First-principles data

With PBEsol, we obtain for TaNbN2 (space group Imm2) a cell volume V (8 atoms) of 85.54 Å³.
Calculations on BeMnNb (space group Cmcm) with r2SCAN yield a unit cell volume (Z = 8) of 311.0 Å³.